Simulation summary

crystal  space group  theory  result
Ti₂MnPt₂CuAl₂  P4̄m2, no. 115  r2SCAN  E_above_hull 30 meV/atom; cohesion energy 5.12 eV/atom; DOS at EF 0.51 per eV per atom; Sommerfeld constant without mass enhancement 9.60 mJ/(mol K²); density ρ 9.44 g/cm3; formation energy with SOC -0.742 eV/atom
Y₃Mg₃Cu₂Au  P6̄2m, no. 189  r2SCAN  E_above_hull 20 meV/atom; cohesion energy 3.56 eV/atom; DOS at EF 0.80 per eV per atom; Sommerfeld constant without mass enhancement 17.01 mJ/(mol K²); density ρ 5.60 g/cm3; formation energy with SOC -0.376 eV/atom
CaMgGe  Pnma, no. 62  PBEsol  lowest optical-branch frequency at the BZ center (negative for an imaginary mode) 91.99 cm^-1; average linear CTE at room temperature 15.87 ppm/K; thermodynamic Grüneisen parameter γth at room temperature 1.395; Cp at room temperature 71.76 J/(mol K); entropy at 298.15 K 96.36 J/(mol K)
Sr₄SnO₆  R3̄c, no. 167  r2SCAN  molar heat capacity at constant volume at 50 K 48 J/(mol K); molar heat capacity at constant volume at 100 K 119 J/(mol K); molar heat capacity at constant volume at 200 K 199 J/(mol K); molar heat capacity at constant volume at 298 K 233 J/(mol K); molar heat capacity at constant volume at 600 K 263 J/(mol K); molar heat capacity at constant volume at 1000 K 271 J/(mol K)
Ta₅N₆  P6₃/mcm, no. 193  r2SCAN, quasi-harmonic to first order, at constant pressure, with the electrons' part, if any  r2SCAN isobaric heat capacity at room temperature 208 J/(mol K)
CuMn₂AlTe₄  I4̄2m, no. 121  a learned potential, quasi-harmonic to first order, at constant pressure, without any electrons' part, on a structure that the potential relaxed and DFT didn't  heat capacity at constant pressure at 300 K by a learned potential 190.4 J/(mol K)
CoMnO₄  Pmc2₁, no. 26  r2SCAN+U+rVV10  molar heat capacity at constant volume at 50 K 7.8 J/(mol K); molar heat capacity at constant volume at 100 K 25.2 J/(mol K); molar heat capacity at constant volume at 200 K 70.2 J/(mol K); molar heat capacity at constant volume at 298 K 101.4 J/(mol K); molar heat capacity at constant volume at 600 K 135.0 J/(mol K); molar heat capacity at constant volume at 1000 K 144.0 J/(mol K)
SrAgSn₂  Cmcm, no. 63  r2SCAN  E_above_hull 65 meV/atom; cohesion energy 3.20 eV/atom; DOS at EF 0.39 per eV per atom; Sommerfeld constant without mass enhancement 3.68 mJ/(mol K²); density ρ 6.69 g/cm3; formation energy with SOC -0.400 eV/atom